Simulation summary

r2SCAN run on ZrTaSi4 in F222 finished: unit-cell volume (24 atoms) = 369.1 Å³, volume per atom = 15.38 Å³